Simulation summary

- orthorhombic Hf2SbSc (Cmcm, no. 63): DFT-PBEsol unit cell volume 355.8 Å³, number of formula units Z 4
- DyRu2BP (Cmcm): DFT-PBEsol unit cell volume (20 atoms) 293.0 Å³, volume per atom 14.65 Å³
- trigonal lanthanum scandium oxide (LaScO3) (P3m1, no. 156): DFT-PBE volume of the unit cell (5 atoms) 71.10 Å³
- cubic perovskite lanthanum aluminum oxide: PBEsol+D4 unit cell volume (Z = 1) 53.02 Å³
- CaLa2Zn (P4mm): DFT (r2SCAN) volume of the conventional unit cell 128.5 Å³, number of atoms in the cell 4, volume per atom 32.13 Å³
- hexagonal MoTe4Zr (P-6m2, no. 187): DFT (LDA) cell volume 160.2 Å³, number of atoms in the cell 6, volume per atom 26.70 Å³
- InAuO (Cmme): DFT-PBEsol unit cell volume 236.5 Å³, number of formula units Z 4
- rhombohedral B2S4Sr (R-3, no. 148): DFT-PBEsol cell volume V (hexagonal axes) 1372 Å³, number of formula units Z 9, volume per atom 21.78 Å³
- rocksalt strontium monoxide (Fm-3m, no. 225): PET-MAD (a learned potential that was trained on r2SCAN), at its own relaxed structure and not DFT's unit cell volume (Z = 4) 137.8 Å³, volume per atom 17.22 Å³
- TaNb3Se8 (P2/m): SevenNet-0 (machine-learned potential) conventional cell volume 282.2 Å³, number of formula units Z 1
- chalcopyrite zinc tin diphosphide (I-42d, no. 122): DFT-PBEsol unit cell volume 356.8 Å³, number of formula units Z 4
- YCu5Sn (Pnma): DFT (r2SCAN) conventional cell volume (Z = 4) 425.3 Å³
- hexagonal magnesium monosulfide (MgS) (P63mc, no. 186): DFT-PBEsol cell volume 180.1 Å³, number of atoms in the cell 8
- orthorhombic CrLiO4Si (Imma, no. 74): r2SCAN+U unit cell volume 248.1 Å³, number of formula units Z 4
- monoclinic Ga4P3Sb (Cm, no. 8): GFN1-xTB (tight binding) unit cell volume 382.1 Å³, number of atoms in the cell 16
- rhombohedral LiMg (R-3m, no. 166): vdW-DF-cx volume of the conventional unit cell (hexagonal axes, Z = 3) 127.8 Å³